Computed values

We ran HSE06 on Cs2CeScSe4 (space group P-3m1) and found that its theoretical direct gap Eg^dir is 2.66 eV.